DFT results

* La2SeF4 [P42/mnm]: r2SCAN La 5d PDOS per atom integrated over occupied states 1.1, centroid of the occupied La 5d PDOS (E_VBM = 0) -3.56 eV, La 4f PDOS per atom integrated over occupied states 0.2, centroid of the occupied La 4f PDOS (E_VBM = 0) -2.75 eV, Se 4p PDOS per atom integrated over occupied states 4.6, centroid of the occupied Se 4p PDOS (E_VBM = 0) -0.87 eV